{"formula": "amorphous Hf0.52Sc0.48O1.091N0.446", "xc": "r2SCAN+rVV10", "remark": "a learned potential made the glass", "mass density ρm [g/cm³]": 7.17}
{"formula": "ZrNbMo", "sg": "I4mm", "xc": "r²SCAN", "crystallographic density Dx [g/cm³]": 8.32}
{"formula": "Pb3TiO4", "sg": "Pm", "xc": "r2SCAN+U+rVV10", "crystallographic density Dx [g/cm³]": 9.05, "energy above the convex hull of competing phases [meV/atom]": 23, "D(EF) [per eV per atom]": 0.08}
{"formula": "monoclinic Ga2Se3", "xc": "r2SCAN+rVV10", "crystallographic density Dx [g/cm³]": 5.08, "energy above the convex hull of competing phases [meV/atom]": -24, "E_coh per atom [eV per atom]": 3.53, "expt.": "Ga2Se3 (phase not stated): cohesive energy 3.37 eV per atom (heats of formation)"}
{"formula": "LiSbF6", "sg": "Fm-3m", "xc": "r²SCAN", "crystallographic density Dx [g/cm³]": 3.446, "average nearest-neighbour interatomic distance [Å]": 1.903, "lattice constant a [Å]": 7.763, "avg. NN distance at the Li site (6 neighbors) [Å]": 1.991}
{"formula": "Mg4Ga2SiB2", "sg": "P-6m2", "xc": "r²SCAN", "crystallographic density Dx [g/cm³]": 3.38, "energy above the convex hull of competing phases [meV/atom]": 155, "E_coh per atom [eV per atom]": 3.31, "D(EF) [per eV per atom]": 0.32}
{"formula": "Co2IrO4", "sg": "C2221", "xc": "r2SCAN+U", "crystallographic density Dx [g/cm³]": 8.06, "energy above the convex hull of competing phases [meV/atom]": 69, "D(EF) [per eV per atom]": 0.22}
{"formula": "amorphous Hf49Ti29Al22 oxide", "xc": "r2SCAN+rVV10", "remark": "a learned potential made the glass", "mass density ρm [g/cm³]": 6.82}
{"formula": "Li4OsO5", "sg": "I4/m", "xc": "r²SCAN", "crystallographic density Dx [g/cm³]": 5.78, "energy above the convex hull of competing phases [meV/atom]": 17, "E_coh per atom [eV per atom]": 4.68}
{"formula": "Sr4Pt", "sg": "Cmce", "xc": "r2SCAN+rVV10", "crystallographic density Dx [g/cm³]": 4.02, "energy above the convex hull of competing phases [meV/atom]": 1, "E_coh per atom [eV per atom]": 3.21, "D(EF) [per eV per atom]": 0.64}
{"formula": "Y5Au2In", "sg": "I4/mcm", "xc": "r²SCAN", "crystallographic density Dx [g/cm³]": 7.34}
{"formula": "FeNi7", "sg": "Fm-3m", "xc": "r²SCAN", "crystallographic density Dx [g/cm³]": 9.07, "energy above the convex hull of competing phases [meV/atom]": 17, "E_coh per atom [eV per atom]": 4.71, "D(EF) [per eV per atom]": 0.85}